First-principles data

crystal; space group; system; theory; remark; result
F7 Ir1 Tl3; Cm; -; r2SCAN+rVV10; -; "energy above the convex hull 45 meV atom⁻¹; cohesive energy 3.76 eV atom⁻¹; D_calc 7.63 g/cm^3; ΔH_f (incl. SOC) -1.838 eV atom⁻¹"
ThIr5; P6/mmm; -; r²SCAN; -; frequency of the most intense Raman mode 84 1/cm
antiperovskite Gd3AlC; -; -; r²SCAN; may be too low, without LO-TO splitting; ω_max 475 1/cm
Ge2 N4 Si1; P2_1/m; -; HSE; -; calculated energy gap 4.5 eV
Tl3TaSe4; I-43m; (110) surface; the study of adsorption in HSE06+D4 (starting from r2SCAN+rVV10's structures); -; ΔE_H* (HSE06+D4) 1.57 eV
Ir1 La8 Pt2; C2/m; iridium-193 Mössbauer spectra; r²SCAN; -; isomeric shift of iridium referred to Ir metal 3.79 mm/s
Sc3 Sn7; Cmmm; -; r²SCAN; -; V/N 24 Å³ per atom
Cl1 Dy1 O3 Se1; Pnma; -; r²SCAN; -; "b-axis electron effective mass 1.7 m_0; c-axis electron effective mass 9.9 m_0; effective mass of electrons along the crystallographic a axis 10 m_0"
sulvanite-type copper niobium sulfide; -; -; r2SCAN shifted to the HSE06 gap; -; "direct absorption edge (α = 10 μm⁻¹) 3.31 eV; direct contribution to the absorption coefficient at 589 nm 0.00 per μm; ideal solar conversion efficiency of a 0.5 micron thick PV cell without phonon-assisted absorption 2.5 %"
Ca4 Fe1 N2 Ni1 Pt2; I4/mmm; (001) biaxial strain, ε = +1.6%; optB88-vdW; -; "near-Fermi-level density of states (DOS, window half-width ≈ 0.2 eV) 0.344 states/eV per atom; spin polarisation near the Fermi level -7.91 %; maximum atom-resolved spin moment 1.681 μB"
(010)-oriented O6 Sr3 V1 surface; Cmc2_1; top layer 2 O, then O, V and 3 Sr, from the bulk band edges; r²SCAN; -; surface EA 5.1 eV
cubic Ag(111) on top of rhombohedral RbLaS2(0001); -; -; r2SCAN+rVV10; this method failed a lab check: work of separation; work per unit area to separate the interface into two free surfaces 0.255 J/m^2